Computed values

compound	space group	functional	result
rhombohedral Ni3C	-	r2SCAN	Ni RMS displacement per axis at 0 K 0.042 Å; C RMS displacement per axis at 0 K 0.053 Å
Be1 La3 S7 V1	P63, hexagonal	r2SCAN	La RMS displacement per axis at 0 K 0.038 Å; Be RMS displacement per axis at 0 K 0.070 Å; V RMS displacement per axis at 0 K 0.044 Å; S RMS displacement per axis at 0 K 0.052 Å
Al1 Ge1 Se1	R-3m, rhombohedral	r²SCAN+rVV10	Al RMS displacement per axis at 0 K 0.054 Å; Ge RMS displacement per axis at 0 K 0.043 Å; Se RMS displacement per axis at 0 K 0.045 Å
FeSn(BO3)2	P-1	r²SCAN+U	Fe RMS displacement per axis at 0 K 0.041 Å; Sn RMS displacement per axis at 0 K 0.030 Å; B RMS displacement per axis at 0 K 0.051 Å; O RMS displacement per axis at 0 K 0.053 Å